Formula	Space group	Method	Atomic volume [Å³ per atom]
AuCu2F6	C2/c	r2SCAN+U	14.3